Simulation summary

Calculations on SmBi2O4I (P4/mmm, No. 123) (at 600 K) with r2SCAN meta-GGA yield a median group velocity of heat-carrying phonons along the direction of highest thermal conductivity of 1.7 km s⁻¹ and a median relaxation time of heat-carrying phonons along the highest-κ direction of 4.2 ps.

With r2SCAN+D4, we obtain for a 2D slab of AuF2 (Cmce, No. 64) (4 layers) a cleavage energy E_cl of 0.39 J/m^2.